First-principles data

r2SCAN gives Sr₃La₂PuN₆ [C2/m, #12] a number of 5f electrons per plutonium atom in filled states of 4.9, a plutonium 5f band centre (filled states only, valence band top at zero) of -1.71 eV, a number of 2p electrons per nitrogen atom in filled states of 4.1 and a nitrogen 2p band centre (filled states only, valence band top at zero) of -2.00 eV.

r2SCAN predicts that Sr₃Al₂In₄ [C2/m, #12] has a lowest optical phonon frequency at Γ (imaginary shown as negative) of 45.96 cm-1.